Q: What does r2SCAN with spin–orbit coupling give for free carriers (electrons) in Li$_4$SrN$_2$ (I4$_1$/amd, tetragonal)?
A: The thermoelectric power (TEP) at 900 K with doping of 1e+18 per cubic centimetre is -494 μV/K, the thermoelectric power (TEP) at 900 K with doping of 1e+19 per cubic centimetre is -300 μV/K and the thermoelectric power (TEP) at 900 K with doping of 1e+20 per cubic centimetre is -138 μV/K.

Q: What does r2SCAN with spin–orbit coupling give for free carriers (electrons) in ordered Mg$_{0.5}$Cd$_{0.5}$Te (P3m1, trigonal)?
A: The thermoelectric power (TEP) at 900 K with doping of 1e+18 per cubic centimetre is -399 μV/K, the thermoelectric power (TEP) at 900 K with doping of 1e+19 per cubic centimetre is -211 μV/K and the thermoelectric power (TEP) at 900 K with doping of 1e+20 per cubic centimetre is -80 μV/K.

Q: What does r2SCAN with spin–orbit coupling give for free carriers (electrons) in Sr$_2$ZnSbP (P2$_1$/m, monoclinic) (remark: The undoped crystal's own electrons and holes change the coefficient by 10 μV/K or more up to 10¹⁸ per cm³ at 600 K and up to 10¹⁹ at 900 K, and the second set's often at heavier doping and lower temperature too. Those values, of which some even have their sign reversed, hang on the gap, and on giving electrons and holes the same relaxation time. r2SCAN usually makes a gap too narrow. HSE06 gives these bands a gap of 0.97 eV)?
A: The thermoelectric power (TEP) at 900 K with doping of 1e+18 per cubic centimetre is 61 μV/K, the thermoelectric power (TEP) at 900 K with doping of 1e+19 per cubic centimetre is -434 μV/K, the thermoelectric power (TEP) at 900 K with doping of 1e+20 per cubic centimetre is -308 μV/K and the thermoelectric power (TEP) at 900 K with doping of 1e+21 per cubic centimetre is -129 μV/K.

Q: What does r2SCAN with spin–orbit coupling give for holes in AgCd2GaS4 (I-42m)?
A: The thermoelectric power (TEP) at 900 K with doping of 1e+18 per cubic centimetre is 795 μV/K, the thermoelectric power (TEP) at 900 K with doping of 1e+19 per cubic centimetre is 598 μV/K, the thermoelectric power (TEP) at 900 K with doping of 1e+20 per cubic centimetre is 401 μV/K and the thermoelectric power (TEP) at 900 K with doping of 1e+21 per cubic centimetre is 209 μV/K.

Q: What does HSE06 with spin–orbit coupling give for holes in LuPdAs (P-62m, hexagonal)?
A: The thermoelectric power (TEP) at 900 K with doping of 1e+18 per cubic centimetre is 0 μV/K, the thermoelectric power (TEP) at 900 K with doping of 1e+19 per cubic centimetre is 1 μV/K, the thermoelectric power (TEP) at 900 K with doping of 1e+20 per cubic centimetre is 8 μV/K and the thermoelectric power (TEP) at 900 K with doping of 1e+21 per cubic centimetre is 49 μV/K.

Q: What does r2SCAN with spin–orbit coupling give for free carriers (electrons) in Cs$_3$AuGe$_4$ (Pmmn, orthorhombic) (remark: The undoped crystal's own electrons and holes change the coefficient by 10 μV/K or more up to 10¹⁸ per cm³ at 900 K, and the second set's often at heavier doping and lower temperature too. Those values hang on the gap, and on giving electrons and holes the same relaxation time. r2SCAN usually makes a gap too narrow. HSE06 gives these bands a gap of 1.24 eV)?
A: The thermoelectric power (TEP) at 900 K with doping of 1e+18 per cubic centimetre is -355 μV/K, the thermoelectric power (TEP) at 900 K with doping of 1e+19 per cubic centimetre is -447 μV/K, the thermoelectric power (TEP) at 900 K with doping of 1e+20 per cubic centimetre is -258 μV/K and the thermoelectric power (TEP) at 900 K with doping of 1e+21 per cubic centimetre is -97 μV/K.

Q: What does r2SCAN with spin–orbit coupling give for holes in Li$_3$SmBi$_2$ (P-3m1, trigonal) (remark: The undoped crystal's own electrons and holes change the coefficient by 10 μV/K or more up to 10²⁰ per cm³ at 300 K, up to 10²⁰ at 600 K and up to 10²⁰ at 900 K, and the second set's often at heavier doping and lower temperature too. Those values, of which some even have their sign reversed, hang on the overlap, and on giving electrons and holes the same relaxation time. r2SCAN can close a real gap. In the DFT code and without spin-orbit coupling, HSE06 gives these bands no gap)?
A: The thermoelectric power (TEP) at 900 K with doping of 1e+18 per cubic centimetre is -23 μV/K, the thermoelectric power (TEP) at 900 K with doping of 1e+19 per cubic centimetre is -22 μV/K, the thermoelectric power (TEP) at 900 K with doping of 1e+20 per cubic centimetre is -10 μV/K and the thermoelectric power (TEP) at 900 K with doping of 1e+21 per cubic centimetre is 46 μV/K.

Task: estimate the r2SCAN with spin–orbit coupling result for free carriers (electrons) in ZnGeO$_3$ ilmenite.
Answer: thermoelectric power (TEP) at 900 K with doping of 1e+18 per cubic centimetre -464 μV/K, thermoelectric power (TEP) at 900 K with doping of 1e+19 per cubic centimetre -270 μV/K and thermoelectric power (TEP) at 900 K with doping of 1e+20 per cubic centimetre -105 μV/K